RbLiPb2Te3 (P-6m2, No. 187); r2SCAN+rVV10; unit cell volume (Z = 1): 241.8 Å³
Ti8Mn13Al3 (C2/m); r²SCAN; unit cell volume (Z = 2): 689.3 Å³
Cu3BiPAs2 (P-6m2); PET-MAD-S 1.6 (machine-learned potential); unit cell volume: 170.8 Å³; number of formula units Z: 1
AlPO4 (R3c); r²SCAN; unit cell volume (hexagonal axes): 1307 Å³; number of formula units Z: 18
Nb3Mo2B12 (R-3m); r²SCAN; unit cell volume (hexagonal axes, 51 atoms): 470.2 Å³; volume per atom: 9.220 Å³
Na3Ag3Ga8 (Immm, No. 71); r²SCAN; unit cell volume (28 atoms): 536.8 Å³; volume per atom: 19.17 Å³
beta-HgS (F-43m); DFT-LDA; unit cell volume (8 atoms): 197.7 Å³
SrMgPdZn (R3m); AM05; unit cell volume (hexagonal axes): 288.6 Å³; number of formula units Z: 3
LiCaCuZn3 (P-6m2, No. 187); r²SCAN; unit cell volume: 100.4 Å³; number of formula units Z: 1
LaY2As2 (P4/mbm, No. 127); r2SCAN+rVV10; unit cell volume (Z = 2): 250.7 Å³
CdHg2S3 (Imm2, No. 44); r²SCAN; unit cell volume: 309.8 Å³; number of formula units Z: 2
Ca6InO8 (Fm-3m, No. 225); r2SCAN+rVV10; unit cell volume (60 atoms): 858.0 Å³; volume per atom: 14.30 Å³